compound; symmetry; method; result
orthorhombic ScRh6Ga5; No. 65; r²SCAN; "Vzz(Sc) -0.18 ×10²¹ V/m²; Sc-site field-gradient asymmetry parameter 0.06; modulus of the scandium nuclear quadrupole coupling e²Qq/h 0.933 MHz; highest nuclear quadrupole resonance frequency of scandium 0.200 MHz"
monoclinic Rb2Pu2TiSe6; No. 12; r2SCAN+rVV10; "Vzz(Rb) -4.88 ×10²¹ V/m²; Rb-site field-gradient asymmetry parameter 0.27; modulus of the rubidium nuclear quadrupole coupling e²Qq/h 15.7 MHz; highest nuclear quadrupole resonance frequency of rubidium 7.97 MHz; Vzz(Ti) 0.97 ×10²¹ V/m²; Ti-site field-gradient asymmetry parameter 0.92"
orthorhombic Zr2Cr3Ir; No. 63; r²SCAN; "Vzz(Zr) -1.71 ×10²¹ V/m²; Zr-site field-gradient asymmetry parameter 0.17; modulus of the zirconium nuclear quadrupole coupling e²Qq/h 7.26 MHz; highest nuclear quadrupole resonance frequency of zirconium 2.16 MHz"
orthorhombic V2Pd5Au; No. 55; r²SCAN; "Vzz(V) 1.45 ×10²¹ V/m²; V-site field-gradient asymmetry parameter 0.35; modulus of the vanadium nuclear quadrupole coupling e²Qq/h 1.83 MHz; highest nuclear quadrupole resonance frequency of vanadium 0.387 MHz"
tetragonal EuRuGa; No. 129; r²SCAN; "Vzz(Eu) -0.54 ×10²¹ V/m²; Eu-site field-gradient asymmetry parameter 0.00; modulus of the europium nuclear quadrupole coupling e²Qq/h 11.8 MHz; highest nuclear quadrupole resonance frequency of europium 3.54 MHz; Vzz(Ru) 8.68 ×10²¹ V/m²; Ru-site field-gradient asymmetry parameter 0.00"
rhombohedral Ba3Gd(BO3)3; No. 148; r²SCAN; "Vzz(Ba) -6.93 ×10²¹ V/m²; Ba-site field-gradient asymmetry parameter 0.76; modulus of the barium nuclear quadrupole coupling e²Qq/h 39.5 MHz; highest nuclear quadrupole resonance frequency of barium 21.6 MHz; Vzz(B) 2.64 ×10²¹ V/m²; B-site field-gradient asymmetry parameter 0.16"
trigonal Fr3Am(PO4)2; No. 164; r²SCAN; "Vzz(P) -1.93 ×10²¹ V/m²; P-site field-gradient asymmetry parameter 0.00"
SrNiIrGe2; I-4m2; r²SCAN; "Vzz(Sr) -3.78 ×10²¹ V/m²; Sr-site field-gradient asymmetry parameter 0.00; modulus of the strontium nuclear quadrupole coupling e²Qq/h 27.9 MHz; highest nuclear quadrupole resonance frequency of strontium 4.64 MHz; Vzz(Ni) -2.91 ×10²¹ V/m²; Ni-site field-gradient asymmetry parameter 0.00"
orthorhombic CsYZnTe2Se; No. 63; r2SCAN+rVV10; "Vzz(Se) 13.4 ×10²¹ V/m²; Se-site field-gradient asymmetry parameter 0.24"
cubic Rb2TlGaF6; No. 225; r²SCAN; "Vzz(Rb) 0.00 ×10²¹ V/m²; Vzz(Tl) 0.00 ×10²¹ V/m²; Vzz(Ga) 0.00 ×10²¹ V/m²; Vzz(F) 8.25 ×10²¹ V/m²; F-site field-gradient asymmetry parameter 0.00"
orthorhombic Hf2Fe3Ga4; No. 69; r²SCAN; "Vzz(Hf) -5.58 ×10²¹ V/m²; Hf-site field-gradient asymmetry parameter 0.35; modulus of the hafnium nuclear quadrupole coupling e²Qq/h 455 MHz; highest nuclear quadrupole resonance frequency of hafnium 96.2 MHz; Vzz(Ga) -7.21 ×10²¹ V/m²; Ga-site field-gradient asymmetry parameter 0.60"
Eu2AlH7; C2/c; r²SCAN; "Vzz(Al) 0.89 ×10²¹ V/m²; Al-site field-gradient asymmetry parameter 0.47; modulus of the aluminum nuclear quadrupole coupling e²Qq/h 3.15 MHz; highest nuclear quadrupole resonance frequency of aluminum 0.909 MHz"